Simulation summary

## IrPtZnAl [P4mm, #99]
r2SCAN results
bare plasma frequency ω<sub>pl</sub>: 5.31 eV
rms band velocity at the Fermi level: 9.02 ×10⁵ m/s
bulk resistivity × electron mean free path: 16.8 ×10⁻¹⁶ Ω m²
minimum plasma energy ħω_p: 4.60 eV
ω<sub>p</sub>,max: 5.63 eV
figure of merit ρλ along the optimal transport axis: 14.1 ×10⁻¹⁶ Ω m²

## K<sub>2</sub>ScSbS<sub>4</sub> [P2/m, #10]
r2SCAN results
average electron effective mass: 0.90 m_e

## Ca2Cu5Zn5 [Pmmm]
r2SCAN results
average net Bader charge per Ca atom: 1.39 e
average net Bader charge per Cu atom: -0.37 e
average net Bader charge per Zn atom: -0.18 e

## Bi<sub>4</sub>Mg(P<sub>2</sub>O<sub>7</sub>)<sub>4</sub> [P1, #1]
r2SCAN results
shortest P–O distance: 1.50 Å
shortest Mg–O distance: 1.93 Å
shortest Bi–O distance: 2.13 Å

## ScHfAg [Cmcm, #63]
r2SCAN results
C<sub>abs</sub>/V of a small sphere in water (400–700 nm): 16 μm²/μm³
C<sub>abs</sub>/V of a small sphere in water (700–1350 nm): 5.9 μm²/μm³

## Ba5WN5 [C2/m]
r2SCAN+rVV10 results
number of electrons outside the atoms per formula unit: 0.32

## MgV<sub>2</sub>O<sub>2</sub>(BO<sub>3</sub>) [Pbam, #55]
HSE06 results
calculated lowest direct bandgap: 1.30 eV

## Ta<sub>2</sub>PtPd [Cmmm, #65]
BEEF-vdW results
remark: without LO-TO splitting
top zone-centre optical mode: 196 1/cm

## Mg<sub>2</sub>HgZnS<sub>4</sub> [I-42m, #121], point defect V<sub>S</sub>, growth conditions most conducive to defect formation
r2SCAN with HSE06 band edges results
remark: further charges may be stable
charge-state +2 formation energy (E<sub>F</sub> at the VB maximum): -0.41 eV
charge-state +1 formation energy (E<sub>F</sub> at the VB maximum): 1.38 eV
charge-state 0 formation energy (E<sub>F</sub> at the VB maximum): 2.15 eV

## epsilon1-Cu3Ge [Pmmn], -1.5% uniaxial strain along [001], other dimensions held
MACE-MPA-0 (machine-learned potential) results
frequency of the lowest Γ-point optical mode (negative values denote imaginary frequencies): 88.13 1/cm

## Ca3Cr3N5 [P-1]
HSE06 results
calculated lowest direct bandgap: 0.69 eV

## ScCu2 [I4/mmm]
r2SCAN with the coupling to phonons results
electronic heat capacity coefficient γ<sub>el</sub> (r2SCAN functional): 3.23 mJ/(mol K²)

## Y<sub>4</sub>PtAuSe<sub>2</sub> [P2/m, #10]
r2SCAN+rVV10 results
CIELAB lightness L*: 62
CIE a*: 1
CIELAB b*: 9
CIELAB chroma C*: 9

## Sb<sub>8</sub>Se<sub>3</sub> [R-3m, #166]
r2SCAN+D4 results
remark: only rough, in a semimetal
intermediate-to-maximum principal plasma frequency ratio: 1

## MgZn<sub>8</sub> [I4/mmm, #139]
PBEsol results
frequency of the lowest Γ-point optical mode (negative values denote imaginary frequencies): 63.49 1/cm

## SbO(PO4) [C2/c]
HSE06 results
ε<sub>∞</sub>: 2.94
RI: 1.72
birefringence magnitude: 0.051
normal-incidence reflectivity from ε<sub>∞</sub>: 0.069
electronic polarizability: 8.18 Å³ per formula unit